First-principles data

Task: estimate the r²SCAN result for TlPb$_{2}$InS$_{4}$ [No. 65].
Answer: optical permittivity ε$_{opt}$ 11.54

Task: estimate the r²SCAN result for Ag$_{5}$Cu$_{3}$S$_{4}$ [No. 166].
Answer: optical permittivity ε$_{opt}$ 9.23, frequency of the lowest Γ-point optical mode -25 1/cm and highest phonon frequency at Γ with the non-analytical term correction 397 1/cm

Q: What does r²SCAN give for CsTaB2O6 [P-62m]?
A: The optical permittivity ε$_{opt}$ is 3.28, the frequency of the lowest Γ-point optical mode is 3 1/cm, the highest phonon frequency at Γ with the non-analytical term correction is 1584 1/cm and the mean polar phonon frequency is 22 1/cm.

Task: estimate the r²SCAN result for NaLiRa$_{2}$F$_{6}$ [No. 123].
Answer: optical permittivity ε$_{opt}$ 2.49

Q: What does r²SCAN give for tetragonal Tl2HgSnTe4 [I-42m, No. 121]?
A: The optical permittivity ε$_{opt}$ is 13.74.

Task: estimate the r²SCAN result for NaBaOI [No. 129].
Answer: optical permittivity ε$_{opt}$ 4.19

Task: estimate the r²SCAN result for yellow thallous iodide.
Answer: optical permittivity ε$_{opt}$ 6.39
As measured, it has an electronic permittivity of 7.7 (square of refractive index, labelled sodium D line).

Q: What does r²SCAN give for lanthanum tantalum oxynitride [No. 5]?
A: The optical permittivity ε$_{opt}$ is 8.94, the frequency of the lowest-lying optical mode is -73 1/cm, the highest phonon frequency at Γ with the non-analytical term correction is 975 1/cm, the refractive index for light polarised along the slowest principal axis is 3.11 and the largest principal value of Z*(Ta) is 8.85 e.

Q: What does r²SCAN give for Na$_{2}$TlBi [No. 225]?
A: The optical permittivity ε$_{opt}$ is 40.72, the frequency of the lowest-lying optical mode is 19 1/cm, the highest phonon frequency at Γ with the non-analytical term correction is 153 1/cm, the average Born effective charge of Tl is 4.03 e and the refractive index for light polarised along the slowest principal axis is 6.38.

Task: estimate the r²SCAN result for NaYSe2 [R-3m].
Answer: optical permittivity ε$_{opt}$ 5.41

Q: What does r²SCAN give for Mg$_{3}$In$_{2}$N$_{4}$ [No. 164]?
A: The optical permittivity ε$_{opt}$ is 7.00, the frequency of the lowest Γ-point optical mode is 75 1/cm, the highest phonon frequency at Γ with the non-analytical term correction is 671 1/cm and the mean polar phonon frequency is 165 1/cm.

Q: What does r²SCAN give for barium chlorite [No. 44]?
A: The optical permittivity ε$_{opt}$ is 2.75, the frequency of the lowest Γ-point optical mode is -132 1/cm and the highest phonon frequency at Γ with the non-analytical term correction is 915 1/cm.

Q: What does r²SCAN give for GaGeSiAs [R3m]?
A: The optical permittivity ε$_{opt}$ is 12.60, the frequency of the lowest Γ-point optical mode is 57 1/cm, the highest phonon frequency at Γ with the non-analytical term correction is 408 1/cm and the Pekar factor 1/ε$_{∞}$ − 1/ε_0 is 0.0055.

Task: estimate the HSE06 result for HgTaF$_{6}$ [No. 12].
Answer: optical permittivity ε$_{opt}$ 2.08, frequency of the lowest Γ-point optical mode 15 1/cm and highest phonon frequency at Γ with the non-analytical term correction 713 1/cm

Q: What does HSE06 give for Rb2NaBiF6 [Fm-3m]?
A: The optical permittivity ε$_{opt}$ is 2.15, the frequency of the lowest Γ-point optical mode is -67 1/cm and the highest phonon frequency at Γ with the non-analytical term correction is 474 1/cm.

Task: estimate the r²SCAN result for trigonal indium sulphide.
Answer: optical permittivity ε$_{opt}$ 6.84
Experiment gives In2S3 (I41/amd) an electronic permittivity of 6.5.

Q: What does r²SCAN give for K$_{2}$ZnTe$_{2}$ [No. 72]?
A: The optical permittivity ε$_{opt}$ is 4.55.

Task: estimate the r²SCAN result for Te$_{3}$O$_{5}$F$_{2}$ [No. 4].
Answer: optical permittivity ε$_{opt}$ 4.33

Q: What does r²SCAN give for monoclinic Li2AlCl5 [P21, No. 4]?
A: The optical permittivity ε$_{opt}$ is 2.55.

Task: estimate the r²SCAN result for SrZn2N2 [P-3m1].
Answer: optical permittivity ε$_{opt}$ 7.35, frequency of the lowest-lying optical mode 129 1/cm, highest phonon frequency at Γ with the non-analytical term correction 519 1/cm and in-phase vibration frequency of Sr and its periodic replicas 147 1/cm

Q: What does r²SCAN give for wolframite InTaO4 [P2/c]?
A: The optical permittivity ε$_{opt}$ is 4.50, the frequency of the lowest Γ-point optical mode is 108 1/cm and the highest phonon frequency at Γ with the non-analytical term correction is 821 1/cm.

Q: What does GGA-PBEsol give for nitrate of soda [No. 9]?
A: The optical permittivity ε$_{opt}$ is 2.17, the frequency of the lowest Γ-point optical mode is 60 1/cm, the highest phonon frequency at Γ with the non-analytical term correction is 1466 1/cm and the mean polar phonon frequency is 101 1/cm.

Q: What does r²SCAN give for Na$_{3}$SCl [No. 161]?
A: The optical permittivity ε$_{opt}$ is 2.74.

Q: What does r²SCAN give for ordered LiI$_{0.4}$Br$_{0.6}$ [No. 36]?
A: The optical permittivity ε$_{opt}$ is 2.85.

Q: What does r²SCAN give for LiBeSb [P63mc]?
A: The optical permittivity ε$_{opt}$ is 11.72, the frequency of the lowest Γ-point optical mode is 96 1/cm, the highest phonon frequency at Γ with the non-analytical term correction is 460 1/cm, the frequency of the softest polar mode is 221 1/cm and the zero-frequency birefringence is 0.19.

Task: estimate the r²SCAN result for NaMoO$_{2}$(PO$_{4}$) [No. 14].
Answer: optical permittivity ε$_{opt}$ 3.22, frequency of the lowest-lying optical mode 44 1/cm, highest phonon frequency at Γ with the non-analytical term correction 1194 1/cm and Pekar factor 1/ε$_{∞}$ − 1/ε_0 0.227

Task: estimate the r²SCAN result for KLu$_{2}$F$_{7}$ [No. 65].
Answer: optical permittivity ε$_{opt}$ 2.11, frequency of the lowest Γ-point optical mode 47 1/cm and highest phonon frequency at Γ with the non-analytical term correction 558 1/cm

Task: estimate the r²SCAN result for inverse perovskite barium lithium fluoride.
Answer: optical permittivity ε$_{opt}$ 2.50, frequency of the lowest Γ-point optical mode 138 1/cm, highest phonon frequency at Γ with the non-analytical term correction 500 1/cm and mean polar phonon frequency 146 1/cm

Task: estimate the r²SCAN result for ScTeCl [Pmmn].
Answer: optical permittivity ε$_{opt}$ 6.97

Q: What does GGA-PBEsol give for Th2(CN2)N2 [Cmce]?
A: The optical permittivity ε$_{opt}$ is 6.75, the frequency of the lowest Γ-point optical mode is 92 1/cm, the highest phonon frequency at Γ with the non-analytical term correction is 2020 1/cm and the mean polar phonon frequency is 178 1/cm.

Task: estimate the r²SCAN result for Tl(IO3)3 [R-3].
Answer: optical permittivity ε$_{opt}$ 4.34

Task: estimate the r²SCAN result for RbLuF$_{4}$ [No. 63].
Answer: optical permittivity ε$_{opt}$ 1.97, frequency of the lowest Γ-point optical mode 25 1/cm and highest phonon frequency at Γ with the non-analytical term correction 544 1/cm